compound, space group, functional, result
BaGeAs2O6, #205, DFT (r2SCAN), volume of the conventional unit cell 567.6 Å³; number of atoms in the cell 40; volume per atom 14.19 Å³
Mn2SiO4, #62, AM05, cell volume 319.2 Å³; number of formula units Z 4
VRhGa, #107, hybrid DFT (HSE06), volume of the conventional unit cell 80.70 Å³; number of formula units Z 2
KTi2ICl4, #12, r2SCAN+U, volume of the unit cell 471.0 Å³; number of formula units Z 2
InBr, #225, HSE06+D3, volume of the conventional unit cell 305.1 Å³; number of formula units Z 4
Fr2CdS2, #72, r2SCAN+rVV10, volume of the conventional unit cell (Z = 4) 713.8 Å³; volume per atom 35.69 Å³
CsAlI4, P21/c, HSEsol, unit cell volume (24 atoms) 1167 Å³
PtSi, #198, MACE-MPA-0 (machine-learned potential), volume of the unit cell 118.7 Å³; number of atoms in the cell 8; volume per atom 14.84 Å³